Calculated properties

Within DFT-r2SCAN, hexagonal Zr₂TaB₆ (P6/mmm) is found to have a shear modulus of 227 GPa, a Young's modulus of 530 GPa, a Poisson ratio of 0.17, a density of 8.03 g/cm³, a hydrostatic bulk modulus of 265 GPa and a universal anisotropy index of 0.23.
Within r2SCAN+rVV10 with HSE06 band edges, R-3 ZnSnF6(01-12) on R-3m Sr3P2O8(01-12) is found to have a valence offset (film less substrate) of -3.11 eV and a conduction offset (film less substrate) of -4.32 eV.
Within r2SCAN+rVV10, GaSbTe3 (P21/m) is found to have a calculated least direct gap with spin-orbit coupling of 0.38 eV.
A random alloy of Pt0.762Mo0.238S2 (P-3m1) was studied in r2SCAN+rVV10, where its mixing energy equals 31.5 meV/atom, its interaction parameter equals 0.521 eV per shared site, its net spin moment equals 0.06 μB/atom, its density equals 6.84 g/cm³ and its volume above Vegard's law equals 2.8 %.
Eu-151 Mossbauer data on monoclinic CaEuFeSbO₆ (Pm) was studied in DFT-r2SCAN, where its mean isomer shift against EuF3 equals -7.7 mm/s.
Ca2LaMoO6 (P21/c) was studied in r2SCAN+U, where its mean Bader basin volume (Ca) equals 12.1 Å³, its mean Bader basin volume (La) equals 18.4 Å³, its mean Bader basin volume (Mo) equals 9.4 Å³ and its mean Bader basin volume (O) equals 14.3 Å³.
monoclinic La₄Pt₂Cu₅ (P2/m) was studied in DFT-r2SCAN, where its states at the Fermi level equals 0.60 per eV per atom.
Within DFT-r2SCAN, a (100)-oriented tetragonal Sc₂PdCu surface (P4/mmm) (terminated by 2 Sc, with PdCu beneath) is found to have a work function of 3.48 eV.